First-principles data

- C4H21NO6 (P2_1/m, No. 11): r²SCAN+D3(BJ) (remark: without LO-TO splitting) highest optical phonon frequency at Γ 3467 cm⁻¹
- Hf1 Ni2 Si2 (I4/mmm, No. 139): HSE12s (remark: without LO-TO splitting) highest optical phonon frequency at Γ 499 cm⁻¹
- As1 In1 Na1 (C2/m, No. 12): PET-MAD-S 1.6 (machine-learned potential) (remark: without LO-TO splitting) highest optical phonon frequency at Γ 206 cm⁻¹
- Au5 Ir3 (P4/mmm, No. 123): SevenNet-l3i5 (machine-learned potential) (remark: without LO-TO splitting) highest optical phonon frequency at Γ 186 cm⁻¹